## Bi2AgSm in P4/nmm
r2SCAN with the coupling to phonons results
Sommerfeld coefficient γ in r2SCAN: 3.99 mJ/(mol K²)